First-principles data

According to r²SCAN, the (001) surface of Ba5Si3 (P4/ncc) (ending in Si over 4 Ba) has an outer atoms move out from slab middle (Si) of -0.77 Å.

At the r²SCAN level, the (1 0 0) facet of Ba2Ni5Ge4 (C2/m, No. 12) (terminated by Ba over Ni) shows an outer atoms move out from slab middle (Ba) of -0.06 Å.

At the r2SCAN+U level, the (0 0 1) facet of LVOP (LiVO(PO4)) (Pnma, No. 62) (terminated by half a layer of O over V, O, P, Li2O4, P, O, V and 4 O) shows an outer atoms move out from slab middle (O) of 0.00 Å.

At the r²SCAN level, the (1 1 0) facet of B2 DyMg (terminated by DyMg over DyMg) shows an outer atoms move out from slab middle (Dy) of -0.22 Å and an outer atoms move out from slab middle (Mg) of 0.10 Å.

At the r²SCAN level, the (0 0 1) facet of BaSr2TiO5 (Immm, No. 71) (terminated by Sr over 2 O) shows an outer atoms move out from slab middle (Sr) of -0.19 Å.

At the r²SCAN level, the (1 0 1) facet of ordered Sn0.25Ge0.5Si0.25 (I-42d, No. 122) (terminated by half a layer of Ge over Sn) shows an outer atoms move out from slab middle (Ge) of -0.15 Å.

According to r²SCAN, the (10-10) facet of Cs2NaC6N9 (P6_3/m, No. 176) (terminated by N over Cs2C2N2) has an outer atoms move out from slab middle (N) of 0.05 Å.

At the r²SCAN level, the (11-20) surface of CaSiTeO6 (P312) (ending in O over O and O) shows an outer atoms move out from slab middle (O) of 0.08 Å.

At the r²SCAN level, the (010) surface of CaFeOSe (Cmc21) (ending in Ca over Se) shows an outer atoms move out from slab middle (Ca) of -0.27 Å.

According to r²SCAN, the (5 1 0) facet of monoclinic Cu6Sn5 (terminated by CuSn3 over 2 Sn) has an outer atoms move out from slab middle (Cu) of -0.23 Å and an outer atoms move out from slab middle (Sn) of 0.01 Å.

According to r2SCAN+U, the (111) surface of TaVO4 (P2/c) (ending in O over O and O) has an outer atoms move out from slab middle (O) of -0.10 Å.

According to r²SCAN, the (11-20) facet of AgIrF6 (R-3, No. 148) (terminated by F over F) has an outer atoms move out from slab middle (F) of -0.03 Å.

According to r²SCAN, the (101) surface of MgGa2SiN4 (I-42m) (ending in half a plane of Mg over N) has an outer atoms move out from slab middle (Mg) of -0.31 Å.

According to r²SCAN, the (0 1 0) facet of Ba3P3N7 (P2/c, No. 13) (terminated by 2 Ba over N) has an outer atoms move out from slab middle (Ba) of -0.16 Å.

At the r²SCAN level, the (0 1 0) facet of marcasite lithium superoxide (terminated by O over Li) shows an outer atoms move out from slab middle (O) of 0.02 Å.

At the r2SCAN+rVV10 level, the (0 1 -1) facet of C24H24Cl6Cu2N4O8 (P-1, No. 2) (terminated by Cl over HCl, Cl, half a layer of C2H2, CH2 and H) shows an outer atoms move out from slab middle (Cl) of 0.06 Å.